P$\bar{6}$2m Pd$_{2}$Si(10$\bar{1}$0)/R$\bar{3}$m CaCN$_{2}$(11$\bar{2}$0) interface by r2SCAN+rVV10 => shortest nearest-neighbor distance across the interface 1.85 Å, interface dipole barrier 1.98 eV
Pd$_{5}$Y$_{3}$(11$\bar{2}$1) surface (P$\bar{6}$2m) by r2SCAN meta-GGA => r2SCAN-calculated energy of nondissociative adsorption of CH$_{4}$ -0.21 eV
delta-Ni$_{3}$Ta by WC => electronic DOS in a window of about ±0.2 eV centered on the Fermi energy 0.619 states/eV per atom
ordered Sc$_{0.5}$Al$_{0.5}$N (I4$_{1}$/amd), -1.5% isotropic strain within the (110) plane by PET-OMat-S (machine-learned potential) => strain energy per atom 7.629 meV atom⁻¹, mean in-plane stress σ$_{∥}$ (positive = tensile) -8.195 GPa
amorphous Si50Al29K21 oxide by r2SCAN meta-GGA (remark: a learned potential made the glass) => static k value 5.59
GaP (P4$_{2}$/mnm) by DFT-LDA => max. Γ phonon freq. (computed cell) 412.2 cm⁻¹
AcLa$_{2}$K$_{3}$Se$_{6}$ (C2/m) by r2SCAN+rVV10 => conduction-band density-of-states effective mass 1.4 m_0, conduction band effective density of states N$_{c}$ at 300 K 4.2e+19 cm^-3, spacing of the two lowest CBs 0.21 eV, effective mass (holes) 1.4 m_0, m$_{h}$* (DOS) 2.3 m_0, hole effective density of states (Nv) at 300 K 8.9e+19 cm^-3
SrCuAg (P-6m2) by r2SCAN meta-GGA => ρ × λ (worst axis) 22.3 ×10⁻¹⁶ Ω m²
Zr$_{2}$La$_{2}$O$_{7}$ pyrochlore by r2SCAN meta-GGA => frequency of the strongest Raman-active phonon 293 cm⁻¹, percent of the area under the Raman spectrum due to the strongest band 65, absolute Raman efficiency of the dominant peak 370 ×10⁻⁹ per cm per sr, Raman scattering efficiency integrated over the whole spectrum 560 ×10⁻⁹ per cm per sr, ⟨ε$_{∞}$⟩ 4.46
Nb14FeIr (P4/mmm), 193Ir Mössbauer spectrum by r2SCAN meta-GGA => iridium isomer shift referenced to metallic iridium 1.41 mm/s
Cs$_{2}$LiLaB$_{2}$O$_{6}$ (Pbcm) by r2SCAN shifted to the HSE06 gap => long-wavelength refractive index 1.71, optical dielectric constant 2.93, n at 589 nm 1.73, Δn(λ → ∞) 0.013, birefringence at a wavelength of 589 nm 0.013, Abbe number 55
RhLaP (P$\bar{6}$m2) by WC+SOC => computed E$_{g}$ 0.00 eV; vs measured: RhLaP (I41md): band gap 0 eV (a metal, no gap)
CaLa2CoO6 (P21/c) by r2SCAN+U (remark: the magnetic order is undecided) => largest local moment 1.03 μ_B, magnetisation μ$_{0M}$ 0.09 T, energy of the lowest non-ferromagnetic order relative to the ferromagnetic state 0.0 meV per magnetic atom
ZnCaGe(11$\bar{2}$0) surface (P6$_{3}$/mmc), 8.5 Å thick layer by r2SCAN meta-GGA => nearest-neighbor distance averaged over all atoms 2.615 Å, film thickness measured between the outermost atomic centers 6.570 Å, smallest interatomic separation 2.360 Å
Cd$_{2}$MgSSe$_{2}$ (Imm2) by DFT (PBEsol) => bulk modulus B 53 GPa
Ag$_{2}$RaSiS$_{4}$ (I222), +3.6% shear deformation between [010] and [001] by HSE06 hybrid DFT => computed minimum direct energy gap 2.732 eV, directional harmonic mean hole mass ⟨1/m$_{h}$*⟩⁻¹ 0.511 m_0, strain energy per atom 1.429 meV atom⁻¹, shearing stress (τ) 0.668 GPa
potassium titanium fluoride K<sub>2</sub>TiF<sub>5</sub> (Pnma) by r2SCAN+U => conduction-band density-of-states effective mass 16 m_0, conduction band effective density of states N$_{c}$ at 300 K 1.7e+21 cm^-3, energy offset of the next same-spin conduction band 0.00 eV, separation between E$_{c}$↑ and E$_{c}$↓ 0.65 eV, effective mass (holes) 13 m_0, m$_{h}$* (DOS) 12 m_0
Sn$_{2}$Ru$_{3}$Sc (P$\bar{3}$m1) by r2SCAN meta-GGA => imaginary part of the dielectric constant due to interband transitions at 3 eV 15, imaginary part of the dielectric constant due to interband transitions at 5 eV 11
Al$_{6}$Zn$_{2}$Sr (P4/mmm), Sr-site La, 1 out of 4 by r2SCAN+SOC (remark: doubtful) => electronic DOS in a window of about ±0.4 eV centered on the Fermi energy 0.391 states/eV per atom
Cu$_{3}$CaGe$_{4}$O$_{12}$ (Im$\bar{3}$) by r2SCAN+U => bulk modulus B 235 GPa
HfH2S (R3m) by HSE06 hybrid DFT => computed E$_{g}$ 1.05 eV
IrBaO$_{5}$ (P$\bar{1}$) by HSE12s => electronic DOS in a window of about ±0.4 eV centered on the Fermi energy 0.231 states/eV per atom
Ni$_{8}$CoFe$_{3}$ (Cmmm), +1.5% isotropic strain within the (001) plane by DFT (PBEsol) => electronic DOS in a window of about ±0.4 eV centered on the Fermi energy 0.856 states/eV per atom, near-E$_{F}$ spin polarization -59.02 %, largest on-site spin moment 2.814 μ_B, strain energy per atom 3.923 meV atom⁻¹, mean in-plane stress σ$_{∥}$ (positive = tensile) 4.084 GPa
PtFeBr$_{6}$ (C2/c) by r2SCAN+U+rVV10 => electric field gradient V$_{zz}$ at Fe 19.6 ×10²¹ V/m², Fe-site field-gradient asymmetry parameter 0.09